Simulation summary

Ag2ReCl6 (space group R-3), element: Ag by PET-OMat, harmonic (on a structure that the potential relaxed and DFT didn't) -> ω_upper/ω_lower of the lowest phonon gap (MLIP, 1 if none) 1.26, zero-point energy from a machine-learned potential 25.6 meV per atom, vibrational entropy at 298 K by a learned potential 398.7 J/(mol K), harmonic heat capacity at 298 K by a learned potential 213.3 J/(mol K), MLIP-predicted mean silver phonon frequency 52 cm-1
Zr5Al4 (space group P63/mcm) by PET-MAD corrected by r²SCAN, by thermodynamic integration -> heat of fusion by a potential corrected by DFT 189.0 kJ/mol, solid-to-liquid volume change predicted by a DFT-corrected ML potential 2.9 %, Tm 1770 K